Calculated properties

DFT-r2SCAN gives VCrAl in P3m1 a cohesive energy per atom of 4.09 eV atom⁻¹, a N(EF) of 0.41 per eV per atom, an unrenormalised electronic heat capacity coefficient of 2.91 mJ/(mol K²) and a mass per unit volume of 5.26 g/cc.
DFT-r2SCAN predicts that V4GaAl in Cmmm has a cohesive energy per atom of 4.42 eV atom⁻¹, a N(EF) of 0.82 per eV per atom, an unrenormalised electronic heat capacity coefficient of 11.52 mJ/(mol K²) and a mass per unit volume of 5.93 g/cc.
DFT-r2SCAN predicts that NpBeP in P63/mmc has a cohesive energy per atom of 4.80 eV atom⁻¹, a N(EF) of 0.34 per eV per atom, an unrenormalised electronic heat capacity coefficient of 2.40 mJ/(mol K²), a mass per unit volume of 9.23 g/cc and a heat of formation with spin-orbit effects included of -0.913 eV atom⁻¹.
DFT-r2SCAN predicts that MgIn4 in C2 has a cohesive energy per atom of 2.29 eV atom⁻¹, a N(EF) of 0.43 per eV per atom, an unrenormalised electronic heat capacity coefficient of 5.10 mJ/(mol K²) and a mass per unit volume of 6.19 g/cc.
DFT-r2SCAN predicts that Co5Ir in P-62m has a cohesive energy per atom of 5.11 eV atom⁻¹, a N(EF) of 0.74 per eV per atom, an unrenormalised electronic heat capacity coefficient of 10.50 mJ/(mol K²), a mass per unit volume of 11.81 g/cc and a heat of formation with spin-orbit effects included of 0.015 eV atom⁻¹.
DFT-r2SCAN predicts that MgIn8Sn2 in C2/m has a cohesive energy per atom of 2.45 eV atom⁻¹, a N(EF) of 0.37 per eV per atom, an unrenormalised electronic heat capacity coefficient of 9.7 mJ/(mol K²), a mass per unit volume of 6.26 g/cc and a heat of formation with spin-orbit effects included of 0.045 eV atom⁻¹.
DFT-r2SCAN predicts that Mg4In15Ga in P4/mmm has a cohesive energy per atom of 2.32 eV atom⁻¹, a N(EF) of 0.39 per eV per atom, an unrenormalised electronic heat capacity coefficient of 18.2 mJ/(mol K²) and a mass per unit volume of 6.45 g/cc.
DFT-r2SCAN gives In6Ga5 in C2/m a cohesive energy per atom of 2.53 eV atom⁻¹, a N(EF) of 0.41 per eV per atom, an unrenormalised electronic heat capacity coefficient of 10.6 mJ/(mol K²) and a mass per unit volume of 6.75 g/cc.
DFT-r2SCAN gives MgIn7 in Fm-3m a cohesive energy per atom of 2.35 eV atom⁻¹, a N(EF) of 0.40 per eV per atom, an unrenormalised electronic heat capacity coefficient of 7.60 mJ/(mol K²) and a mass per unit volume of 6.79 g/cc.
DFT-r2SCAN predicts that Cr4GaAl in P4/mmm has a cohesive energy per atom of 3.51 eV atom⁻¹, a N(EF) of 0.17 per eV per atom, an unrenormalised electronic heat capacity coefficient of 2.40 mJ/(mol K²) and a mass per unit volume of 6.29 g/cc.
DFT-r2SCAN gives TiNbMn2 in P4/mmm a cohesive energy per atom of 4.45 eV atom⁻¹, a N(EF) of 0.51 per eV per atom, an unrenormalised electronic heat capacity coefficient of 4.80 mJ/(mol K²) and a mass per unit volume of 7.58 g/cc.
DFT-r2SCAN predicts that TiNb5Mn6 in Immm has a cohesive energy per atom of 4.70 eV atom⁻¹, a N(EF) of 0.33 per eV per atom, an unrenormalised electronic heat capacity coefficient of 9.2 mJ/(mol K²) and a mass per unit volume of 8.33 g/cc.